r2SCAN+U run on BaAg2PuCl8 (No. 2) finished: Vzz(Ag) = -9.28 ×10²¹ V/m², EFG asymmetry parameter η at the Ag site = 0.76, Vzz(Ba) = 9.82 ×10²¹ V/m², EFG asymmetry parameter η at the Ba site = 0.73, size of the Ba NMR quadrupolar coupling CQ = 56.0 MHz, highest nuclear quadrupole resonance frequency of barium = 30.4 MHz
r²SCAN run on AgTeOF3 (No. 86) finished: Vzz(Te) = -55.6 ×10²¹ V/m², EFG asymmetry parameter η at the Te site = 0.21, Vzz(O) = 10.1 ×10²¹ V/m², EFG asymmetry parameter η at the O site = 0.98, size of the O NMR quadrupolar coupling CQ = 6.24 MHz, highest nuclear quadrupole resonance frequency of oxygen = 1.66 MHz
r2SCAN+rVV10 run on fluorosilane (SiH3F) (No. 14) finished: Vzz(Si) = 7.90 ×10²¹ V/m², EFG asymmetry parameter η at the Si site = 0.07, Vzz(F) = 11.6 ×10²¹ V/m², EFG asymmetry parameter η at the F site = 0.05
r2SCAN+rVV10 run on stannite Cu2HgGeTe4 finished: Vzz(Te) = 40.7 ×10²¹ V/m², EFG asymmetry parameter η at the Te site = 0.58
r2SCAN+U+rVV10 run on FeBAs2O6 (No. 15) finished: Vzz(Fe) = 7.75 ×10²¹ V/m², EFG asymmetry parameter η at the Fe site = 0.92, Vzz(B) = -0.44 ×10²¹ V/m², EFG asymmetry parameter η at the B site = 0.45, size of the B NMR quadrupolar coupling CQ = 0.436 MHz, highest nuclear quadrupole resonance frequency of boron = 0.225 MHz
r²SCAN run on Ti4Mo2In3C3 (No. 15) finished: Vzz(Mo) = 3.02 ×10²¹ V/m², EFG asymmetry parameter η at the Mo site = 0.39, size of the Mo NMR quadrupolar coupling CQ = 1.61 MHz, highest nuclear quadrupole resonance frequency of molybdenum = 0.469 MHz
r²SCAN run on Ba3Pd2Sn3 (No. 63) finished: Vzz(Pd) = 9.04 ×10²¹ V/m², EFG asymmetry parameter η at the Pd site = 0.83, size of the Pd NMR quadrupolar coupling CQ = 144 MHz, highest nuclear quadrupole resonance frequency of palladium = 39.2 MHz
r²SCAN run on ordered Mg1.5Zn2.5Ga (No. 15) finished: Vzz(Ga) = -7.21 ×10²¹ V/m², EFG asymmetry parameter η at the Ga site = 0.12, size of the Ga NMR quadrupolar coupling CQ = 29.8 MHz, highest nuclear quadrupole resonance frequency of gallium = 14.9 MHz
r2SCAN+rVV10 run on PuHfCl6 (No. 12) finished: Vzz(Hf) = 7.77 ×10²¹ V/m², EFG asymmetry parameter η at the Hf site = 0.02, size of the Hf NMR quadrupolar coupling CQ = 633 MHz, highest nuclear quadrupole resonance frequency of hafnium = 136 MHz
r2SCAN+rVV10 run on Rb8PaO6 (No. 148) finished: Vzz(O) = 0.59 ×10²¹ V/m², EFG asymmetry parameter η at the O site = 0.02, size of the O NMR quadrupolar coupling CQ = 0.365 MHz, highest nuclear quadrupole resonance frequency of oxygen = 0.109 MHz
r²SCAN run on ordered Ba0.5Sr0.5Pd (No. 26) finished: Vzz(Ba) = -6.22 ×10²¹ V/m², EFG asymmetry parameter η at the Ba site = 0.42, size of the Ba NMR quadrupolar coupling CQ = 35.5 MHz, highest nuclear quadrupole resonance frequency of barium = 18.3 MHz, Vzz(Sr) = -5.15 ×10²¹ V/m², EFG asymmetry parameter η at the Sr site = 0.49
r2SCAN+rVV10 run on NiS6F2 (C2/m) finished: Vzz(Ni) = -3.50 ×10²¹ V/m², EFG asymmetry parameter η at the Ni site = 0.10, size of the Ni NMR quadrupolar coupling CQ = 13.7 MHz, highest nuclear quadrupole resonance frequency of nickel = 6.87 MHz, Vzz(F) = 9.93 ×10²¹ V/m², EFG asymmetry parameter η at the F site = 0.39
r²SCAN run on Y3RhPt2ZnSn2 (No. 38) finished: Vzz(Sn) = -4.81 ×10²¹ V/m², EFG asymmetry parameter η at the Sn site = 0.54
r2SCAN+rVV10 run on RbCdRuCl6 (No. 5) finished: Vzz(Cd) = 3.01 ×10²¹ V/m², EFG asymmetry parameter η at the Cd site = 0.44, Vzz(Ru) = 17.5 ×10²¹ V/m², EFG asymmetry parameter η at the Ru site = 0.28, size of the Ru NMR quadrupolar coupling CQ = 194 MHz, highest nuclear quadrupole resonance frequency of ruthenium = 57.5 MHz
r²SCAN run on Zr2Pt2Al (No. 127) finished: Vzz(Zr) = 7.60 ×10²¹ V/m², EFG asymmetry parameter η at the Zr site = 0.32, size of the Zr NMR quadrupolar coupling CQ = 32.3 MHz, highest nuclear quadrupole resonance frequency of zirconium = 9.51 MHz, Vzz(Al) = 1.60 ×10²¹ V/m², EFG asymmetry parameter η at the Al site = 0.00
r²SCAN run on ThAsS (P4/nmm) finished: Vzz(Th) = -7.58 ×10²¹ V/m², EFG asymmetry parameter η at the Th site = 0.00, size of the Th NMR quadrupolar coupling CQ = 570 MHz, highest nuclear quadrupole resonance frequency of thorium = 171 MHz, Vzz(As) = -20.9 ×10²¹ V/m², EFG asymmetry parameter η at the As site = 0.00